{"compound": "beta-Si3N4", "system": "Ge_Si–Ti_Si complex", "method": "HSE06", "metastable (2−/−) level relative to the valence band maximum [eV]": 5.34, "metastable (2−/−) level's depth below the conduction band minimum [eV]": 0.44}
{"compound": "monoclinic HfO2", "system": "Al_Hf–S_O complex", "method": "HSE06", "remark": "Al_Hf–S_O(+7) has rearranged away from the named sites; the host may rearrange around Al_Hf–S_O(+7); Al_Hf–S_O(+7) may not be converged; a level of Al_Hf–S_O may be missing", "metastable (6+/7+) level relative to the valence band maximum [eV]": 1.41, "metastable (6+/7+) level's depth below the conduction band minimum [eV]": 4.28}
{"compound": "alpha-Al2O3", "space_group": "R-3c", "system": "C_Al–C_Al complex", "method": "HSE06", "metastable (+/2+) level relative to the valence band maximum [eV]": 4.55, "metastable (+/2+) level's depth below the conduction band minimum [eV]": 3.56, "metastable (2−/−) level relative to the valence band maximum [eV]": 5.03, "metastable (2−/−) level's depth below the conduction band minimum [eV]": 3.08, "metastable (3−/2−) level relative to the valence band maximum [eV]": 6.17, "metastable (3−/2−) level's depth below the conduction band minimum [eV]": 1.94}
{"compound": "monoclinic ZrO2", "space_group": "P21/c", "system": "Si on Zr's site next to a vacancy of O", "method": "HSE06", "metastable (+/2+) level relative to the valence band maximum [eV]": 4.25, "metastable (+/2+) level's depth below the conduction band minimum [eV]": 0.96, "metastable (0/+) level relative to the valence band maximum [eV]": 3.82, "metastable (0/+) level's depth below the conduction band minimum [eV]": 1.39}
{"compound": "tetragonal HfSiO4", "space_group": "I4_1/amd", "system": "V_O–H_i complex", "method": "r2SCAN", "metastable (2+/3+) level relative to the valence band maximum [eV]": 2.84, "metastable (−/0) level relative to the valence band maximum [eV]": 4.34}